First-principles data

[r²SCAN+U] BiFeNi2O6 (R3): mh* (ab plane) = 4.0 mₑ, c-axis hole effective mass = 4.5 mₑ
[r²SCAN+rVV10] Br8GeK3Tl3 (R-3m): mh* (ab plane) = 5.2 mₑ, c-axis hole effective mass = 18 mₑ